Simulation summary

Compound; Symmetry; Method; Result
CuUC2; P4/nmm; MACE-MPA-0 (machine-learned potential); "unit cell volume 92.82 Å³; number of atoms in the cell 8"
Ni13OsO14; R-3; r²SCAN+U; "unit cell volume (hexagonal axes) 781.2 Å³; number of formula units Z 3"
YAl2N3; P-3m1; DFT (PBE); "conventional cell volume 63.10 Å³; number of formula units Z 1"
Ga2NbTi2; P4/mbm; DFT (r2SCAN); "volume of the unit cell 163.4 Å³; number of formula units Z 2"
copper(I) vanadate; I-42m; r²SCAN+U; unit cell volume (16 atoms) 183.8 Å³
AgLuLi; P-62m; DFT (r2SCAN); unit cell volume (9 atoms) 188.2 Å³
cubic cesium lead trifluoride; -; DFT (PBEsol); unit cell volume (Z = 1) 111.1 Å³
VTiSi4; Amm2; SevenNet-0 (machine-learned potential); cell volume (Z = 2) 162.7 Å³
SnHgBaTe4; P4/nbm; r²SCAN+rVV10; cell volume V (Z = 2) 532.7 Å³
Sc2Ge2Te5; P3m1; rev-vdW-DF2; "volume of the conventional unit cell 258.7 Å³; number of formula units Z 1"
Ru2P2Se; P63/mmc; r²SCAN+rVV10; unit cell volume (Z = 2) 156.7 Å³
SnNi4Tb; F-43m; DFT (r2SCAN); "cell volume V 342.5 Å³; number of formula units Z 4"
Sn3As4; P-43m; DFT (PBE); unit-cell volume (7 atoms) 201.8 Å³
In3Mg2N2; I4/mmm; r²SCAN+rVV10; "cell volume 273.3 Å³; number of formula units Z 2"
HgGeSe; P21/m; DFT (PBEsol); conventional cell volume (6 atoms) 142.3 Å³
NbCoBa3O7; Aea2; PBE+U; unit cell volume (Z = 4) 746.4 Å³